Simulation summary

WPd12Zn3 (P4/mmm); r²SCAN; V/N: 14.6 Å³/atom
rock-salt SrSe (Fm-3m); r2SCAN+rVV10; elastic shear modulus: 31 GPa; E-modulus: 76 GPa